Task: estimate the r2SCAN result for InAl2N3 in Cmc21, orthorhombic.
Answer: isochoric heat capacity (50 K) 10.2 J/(mol K), isochoric heat capacity (100 K) 30.0 J/(mol K), isochoric heat capacity (200 K) 69.6 J/(mol K), isochoric heat capacity (298 K) 98.4 J/(mol K), isochoric heat capacity (600 K) 132.6 J/(mol K) and isochoric heat capacity (1000 K) 143.4 J/(mol K)

Q: What does r²SCAN+rVV10 give for ZnIn2Te2S2 in P1, triclinic?
A: The isochoric heat capacity (50 K) is 67.2 J/(mol K), the isochoric heat capacity (100 K) is 116.9 J/(mol K), the isochoric heat capacity (200 K) is 154.0 J/(mol K), the isochoric heat capacity (298 K) is 164.5 J/(mol K), the isochoric heat capacity (600 K) is 172.2 J/(mol K) and the isochoric heat capacity (1000 K) is 173.6 J/(mol K).

Task: estimate the r2SCAN result for CaHgO2 in R-3m.
Answer: isochoric heat capacity (50 K) 22.8 J/(mol K), isochoric heat capacity (100 K) 44.4 J/(mol K), isochoric heat capacity (200 K) 70.8 J/(mol K), isochoric heat capacity (298 K) 83.2 J/(mol K), isochoric heat capacity (600 K) 94.8 J/(mol K) and isochoric heat capacity (1000 K) 98.0 J/(mol K)

Task: estimate the r²SCAN+U result for Ni2MnGeO6 in R3.
Answer: isochoric heat capacity (50 K) 11 J/(mol K), isochoric heat capacity (100 K) 53 J/(mol K), isochoric heat capacity (200 K) 136 J/(mol K), isochoric heat capacity (298 K) 182 J/(mol K), isochoric heat capacity (600 K) 229 J/(mol K) and isochoric heat capacity (1000 K) 242 J/(mol K)

Q: What does r2SCAN give for ZnIrTeO6 in P-31c?
A: The isochoric heat capacity (50 K) is 25.2 J/(mol K), the isochoric heat capacity (100 K) is 65.7 J/(mol K), the isochoric heat capacity (200 K) is 129.6 J/(mol K), the isochoric heat capacity (298 K) is 167.4 J/(mol K), the isochoric heat capacity (600 K) is 207.0 J/(mol K) and the isochoric heat capacity (1000 K) is 217.8 J/(mol K).

Q: What does r²SCAN+rVV10 give for germanium antimonide (GeSb) in C2/m, monoclinic?
A: The isochoric heat capacity (50 K) is 19.2 J/(mol K), the isochoric heat capacity (100 K) is 34.4 J/(mol K), the isochoric heat capacity (200 K) is 44.8 J/(mol K), the isochoric heat capacity (298 K) is 47.4 J/(mol K), the isochoric heat capacity (600 K) is 49.2 J/(mol K) and the isochoric heat capacity (1000 K) is 49.6 J/(mol K).

Task: estimate the r2SCAN result for wurtzite-derived Zn3WN4.
Answer: isochoric heat capacity (50 K) 28.0 J/(mol K), isochoric heat capacity (100 K) 70.4 J/(mol K), isochoric heat capacity (200 K) 120.8 J/(mol K), isochoric heat capacity (298 K) 149.6 J/(mol K), isochoric heat capacity (600 K) 183.2 J/(mol K) and isochoric heat capacity (1000 K) 192.8 J/(mol K)

Task: estimate the r2SCAN result for Li2SrGeS4 in I-42m.
Answer: isochoric heat capacity (50 K) 40.8 J/(mol K), isochoric heat capacity (100 K) 96.0 J/(mol K), isochoric heat capacity (200 K) 155.2 J/(mol K), isochoric heat capacity (298 K) 176.8 J/(mol K), isochoric heat capacity (600 K) 193.6 J/(mol K) and isochoric heat capacity (1000 K) 197.6 J/(mol K)

Task: estimate the r2SCAN result for La3TaO7 in P-1, triclinic.
Answer: isochoric heat capacity (50 K) 45 J/(mol K), isochoric heat capacity (100 K) 109 J/(mol K), isochoric heat capacity (200 K) 189 J/(mol K), isochoric heat capacity (298 K) 226 J/(mol K), isochoric heat capacity (600 K) 260 J/(mol K) and isochoric heat capacity (1000 K) 268 J/(mol K)

Q: What does r2SCAN give for CaLa2B10O19 in C2?
A: The isochoric heat capacity (50 K) is 51 J/(mol K), the isochoric heat capacity (100 K) is 144 J/(mol K), the isochoric heat capacity (200 K) is 301 J/(mol K), the isochoric heat capacity (298 K) is 426 J/(mol K), the isochoric heat capacity (600 K) is 640 J/(mol K) and the isochoric heat capacity (1000 K) is 730 J/(mol K).
Measurements on it find a heat capacity of 477 J/(mol K) (single crystal, 298 K).

Q: What does r2SCAN give for ZnMnSeS in R3m, rhombohedral?
A: The isochoric heat capacity (50 K) is 29.2 J/(mol K), the isochoric heat capacity (100 K) is 59.6 J/(mol K), the isochoric heat capacity (200 K) is 85.2 J/(mol K), the isochoric heat capacity (298 K) is 92.8 J/(mol K), the isochoric heat capacity (600 K) is 98.0 J/(mol K) and the isochoric heat capacity (1000 K) is 99.2 J/(mol K).

Q: What does r2SCAN give for LiAlSi4O10 in P2/c, monoclinic?
A: The isochoric heat capacity (50 K) is 35 J/(mol K), the isochoric heat capacity (100 K) is 86 J/(mol K), the isochoric heat capacity (200 K) is 181 J/(mol K), the isochoric heat capacity (298 K) is 243 J/(mol K), the isochoric heat capacity (600 K) is 336 J/(mol K) and the isochoric heat capacity (1000 K) is 373 J/(mol K).
When LiAlSi4O10 (petalite) is measured, the heat capacity is 245.3 J/(mol K) (298 K).